Calculated properties

orthorhombic HgAgZr (space group Pnma)
functional: r²SCAN
cell volume V: 242.0 Å³
number of formula units Z: 4